SrNiRuGe2 (strontium nickel ruthenium germanide) in F222, #22; vdW-DF3-opt2; unit-cell volume 365.4 Å³; number of formula units Z 4
intermetallic Ta2WMo2 in C2/m, #12; EAM (force field); volume of the conventional unit cell 165.1 Å³; number of atoms in the cell 10
intermetallic Zr6TiV3Ag2 in Pmm2, #25; SevenNet-l3i5 (machine-learned potential); volume of the unit cell (12 atoms) 230.8 Å³
Pt6In8Si (platinum indium silicide) in R-3, #148; MACE-MPA-0 (machine-learned potential); unit cell volume (hexagonal axes, 45 atoms) 900.6 Å³
LuYAl2O6 in I-42m; PBEsol; unit cell volume 196.4 Å³; number of atoms in the cell 20
TiMo in Cmmm; optB88-vdW; cell volume V (Z = 2) 63.30 Å³; volume per atom 15.82 Å³
Gd2Ni2AlC in Immm; r2SCAN; unit cell volume 212.3 Å³; number of atoms in the cell 12
Cs2RbKCl4 (cesium rubidium potassium chloride) in P2/m, #10; PBEsol+D3(BJ); conventional cell volume 280.1 Å³; number of formula units Z 1; volume per atom 35.01 Å³
intermetallic Nb3Mo in Fm-3m, #225; PBE; unit-cell volume (Z = 4) 277.9 Å³
intermetallic Ru2Co3Ni3 in P-4m2, #115; PBEsol; unit cell volume 88.96 Å³; number of atoms in the cell 8
Pb2MgS3 (lead magnesium sulfide) in I4/mmm, #139; r2SCAN; unit cell volume (Z = 2) 292.0 Å³; volume per atom 24.33 Å³
Br6Cl2Fe2Ni in P-3, #147; r²SCAN+U+rVV10; unit-cell volume 325.2 Å³; number of atoms in the cell 11; volume per atom 29.56 Å³